Calculated properties

r²SCAN predicts that Ta2RuFe3 [P63/mmc] has a formation energy of -0.1 eV/atom.

HSE06 gives C15 MgZn2 a theoretical band gap of 0.0 eV. Experimentally, MgZn2 (P63/mmc) has a band gap of 0 eV (metallic, no gap).

r²SCAN gives Rb6Cu2O5 [Cm] an energy above hull of 35 meV/atom, a cohesive energy of 3.15 eV/atom and a density of 4.22 g/cm³.

r2SCAN+rVV10 predicts that cubic ScAl3 (100) with a cubic NbC (100) overlayer has a work of separation of 1.95 J/m², a shortest distance across of 2.12 Å and a contact potential of -0.0622 eV.

r²SCAN predicts that Rb2GdIrO6 [Fm-3m] has a permittivity at 633 nm (ε1) of 8.4 and a permittivity at 633 nm (ε2) of 9.6.

r2SCAN+rVV10 predicts that SrLa2O4 [R-3m] has a shear modulus of 44 GPa and a Young's modulus of 116 GPa.

r²SCAN gives spinel ZnCr2Se4 a field gradient's asymmetry (Se) of 0.00.

PBEsol gives AuSbO2 [R-3m] a lowest optical phonon at the zone centre (negative if imaginary) of -71.76 cm⁻¹.

HSE06 predicts that Cu2BeGeTe4 [I-4] has a theoretical band gap of 0.8 eV.

HSE06 gives CaB2GeO6 [R-3] a theoretical band gap of 6.7 eV.

SCAN+rVV10 predicts that AgScInAl [Pmmm] (+0.75% [010] uniaxial strain) has a density of states within about 0.2 eV of the Fermi level of 0.484 states/eV per atom, a mean Fermi velocity of 6.618 10⁵ m/s, an energy relative to the unstrained cell of 0.271 meV/atom and a uniaxial stress, positive in tension of 0.940 GPa.

r2SCAN+SOC gives electrons in the conduction band of PbTa2V2O11 [R-3m] a highest power factor over relaxation time (300 K) of 11 ×10¹⁰ W/(m K² s), a highest power factor over relaxation time (600 K) of 24 ×10¹⁰ W/(m K² s) and a highest power factor over relaxation time (900 K) of 32 ×10¹⁰ W/(m K² s).

HSE06+D3(BJ) predicts that I(Te) in ZrOTe [P4/nmm] (1 of 8 replaced) has a theoretical gap between filled and empty levels of 0.000 eV.

optB88-vdW gives the (110) surface of Ca2PtPd [Fm-3m] (4.9 Å slab) a work function of 3.1 eV.

r²SCAN gives ScAuGa [P-6m2] (remark: metallic, and in good metals electrons carry most of the heat) a bulk over shear modulus of 2.10, a longitudinal sound speed of 4.40 km/s, a transverse sound speed of 2.37 km/s, a mean sound speed of 2.65 km/s, a Debye temperature of 299 K and a minimum lattice thermal conductivity of 0.73 W/(m K).

r2SCAN+rVV10 with HSE06 band edges predicts that As(Si) in Ba13Sn8Si6As22 [I-42m] (4d position, fractional coordinates 0, 0.5, 0.25) has a zero phonon line (hole capture at charge 0) of 0.90 eV, a relaxation energy (hole capture at charge 0) of 0.17 eV, a mean phonon energy (hole capture at charge 0) of 19 meV, a lower bound on the Huang Rhys factor (hole capture at charge 0) of 9.1, a classical barrier to nonradiative capture (hole capture at charge 0) of 0.76 eV and an emission peak if radiative (hole capture at charge 0) of 0.72 eV.

rVV10 gives ScZnAlO4 [R3m] a formation energy of -2.9 eV/atom.

r²SCAN predicts that the (100) surface of Ca2TaN3 [Cmc21] (Ca termination above N, from the bulk band edges) has a surface ionization energy of 3.2 eV.

r2SCAN+rVV10 gives Rb3LaPu2Se6 [C2/m] a nearest neighbours (Pu–Se) of 2.95 Å, a nearest neighbours (La–Se) of 3.02 Å and a nearest neighbours (Rb–Se) of 3.42 Å.

MACE-MPA-0 (machine-learned potential) gives ScInO3 [P63/mmc] (remark: without LO-TO splitting) a highest zone-center phonon of 613 cm-1.

r²SCAN gives HfNb5C6 [C2/m] (remark: metallic, and in good metals electrons carry most of the heat) a bulk over shear modulus of 1.43, a longitudinal sound speed of 8.20 km/s, a transverse sound speed of 4.93 km/s, a mean sound speed of 5.45 km/s, a Debye temperature of 721 K and a minimum lattice thermal conductivity of 2.0 W/(m K).

r²SCAN gives Ca2AuGa7 [P4mm] an absorption of a small sphere in water (400 to 700 nm) of 11 μm²/μm³ and an absorption of a small sphere in water (700 to 1350 nm) of 4.6 μm²/μm³.

HSE06 predicts that CdNpI6 [P-31m] has a theoretical least direct gap of 1.97 eV.

r²SCAN predicts that inverse spinel Mg2SnO4 [Imma] has a rms displacement at 298 K (Mg, a) of 0.071 Å, a rms displacement at 298 K (Mg, b) of 0.072 Å, a rms displacement at 298 K (Mg, c) of 0.071 Å, a rms displacement at 298 K (Sn, a) of 0.064 Å, a rms displacement at 298 K (Sn, b) of 0.051 Å and a rms displacement at 298 K (Sn, c) of 0.057 Å.

r²SCAN predicts that LaNiSn3 [Cmmm] has an elastic constant (C11) of 142 GPa, an elastic constant (C12) of 48.4 GPa, an elastic constant (C13) of 40.8 GPa, an elastic constant (C22) of 180 GPa, an elastic constant (C23) of 42.3 GPa and an elastic constant (C33) of 125 GPa.

r2SCAN+rVV10 predicts that Rb3La3USe8 [R-3m] has an electron mass (in the ab plane) of 13 m_e.

r2SCAN+rVV10 gives OsICl6 [C2/m] an energy above hull of 28 meV/atom, a cohesive energy of 2.78 eV/atom, a density of 3.96 g/cm³ and a formation energy with spin-orbit coupling of -0.550 eV/atom.

r²SCAN predicts that LiNb3Cl8 [Cmce] has an electron effective mass of 19.00 m_e.

r²SCAN predicts that In3ZrF7 [P1] has a refractive indices for light polarised (at θ = 54° from z and φ = 85° from x) of 1.913, a refractive indices for light polarised (at θ = 49° from z and φ = −43° from x) of 2.037 and a refractive indices for light polarised (at θ = 61° from z and φ = −161° from x) of 2.105.

r²SCAN predicts that YSc2In [I-4m2] has an absorption of a small sphere in water (400 to 700 nm) of 21 μm²/μm³ and an absorption of a small sphere in water (700 to 1350 nm) of 5.6 μm²/μm³.

r2SCAN+rVV10 predicts that Fm-3m Ir(100) on P4/nmm CaHCl(001) (remark: this method failed a lab check: work of separation) has a work of separation of 0.801 J/m².

r2SCAN+rVV10 gives CrHf3Se8 [R-3m] a states at the Fermi level of 0.35 per eV per atom.